First-principles data

trigonal GaIn2PSb2 (No. 156) / DFT-r2SCAN / frequency of the lowest Γ-point optical mode (negative values denote imaginary frequencies) 26.23 cm-1
monoclinic Cu(C4H4N2)(SCN) (No. 4), electron transport / r²SCAN with spin–orbit coupling (remark: The undoped crystal's own electrons and holes change the coefficient by 10 μV/K or more up to 10¹⁸ per cm³ at 900 K, and the second set's often at heavier doping and lower temperature too. Those values hang on the gap, and on giving electrons and holes the same relaxation time. r2SCAN usually makes a gap too narrow. HSE06 gives these bands a gap of 2.49 eV; The electrons are so heavy that they may hop rather than move in bands, which the calculation assumes) / thermoelectric power at 600 K and a carrier density of 1e+18 cm⁻³ -804 μV/K / thermoelectric power at 600 K and a carrier density of 1e+19 cm⁻³ -605 μV/K / thermoelectric power at 600 K and a carrier density of 1e+20 cm⁻³ -407 μV/K / thermoelectric power at 600 K and a carrier density of 1e+21 cm⁻³ -206 μV/K
orthorhombic HgSrBaAs2 (No. 36) / r²SCAN+rVV10 / EFG V_zz (Ba) 6.34 ×10²¹ V/m² / EFG asymmetry parameter η at the Ba site 0.35 / Ba NQCC (absolute value) 36.2 MHz / highest-frequency Ba NQR line 18.5 MHz / EFG V_zz (Sr) 2.11 ×10²¹ V/m² / EFG asymmetry parameter η at the Sr site 0.50
tetragonal Mg2CuGeSe4 (No. 121) / r²SCAN+rVV10 / atomic volume 24.7 Å^3/atom